First-principles data

MgCd2Se3 in Cmc2_1, orthorhombic, temperature: 600, bands: hse06, carriers: electrons, doping: 19 by AMSET without the carriers' screening of phonons (r2SCAN's bands fitted to HSE06's, with spin-orbit coupling) → AMSET-predicted Seebeck coefficient α at 600 K for 10¹⁹ cm⁻³ electron doping -171 uV/K, AMSET power factor at 600 K and optimal electron doping 3.4 μW/(cm K²), maximum n-type power factor along the best axis at 600 K (AMSET) 3.6 μW/(cm K²), AMSET peak σS² along the most favourable axis divided by σS² along the least favourable axis at equal n-type doping and 600 K 1.1, peak n-type ZT at 600 K with an assumed lattice thermal conductivity 0.18